Task: estimate the r2SCAN meta-GGA result for SrCu5Au7 [Imm2].
Answer: Drude plasma frequency 4.89 eV, root-mean-square Fermi velocity 7.50 ×10⁵ m/s, product of resistivity and mean free path 16.7 ×10⁻¹⁶ Ω m², minimum unscreened plasma frequency 4.28 eV, Drude plasma energy (maximum over directions) 5.21 eV and ρλ product along the best axis 15.4 ×10⁻¹⁶ Ω m²

Task: estimate the r2SCAN meta-GGA result for SrPdPtIn5 [Imm2].
Answer: Drude plasma frequency 4.64 eV, root-mean-square Fermi velocity 8.48 ×10⁵ m/s, product of resistivity and mean free path 20.4 ×10⁻¹⁶ Ω m², minimum unscreened plasma frequency 4.17 eV, Drude plasma energy (maximum over directions) 5.13 eV and ρλ product along the best axis 16.8 ×10⁻¹⁶ Ω m²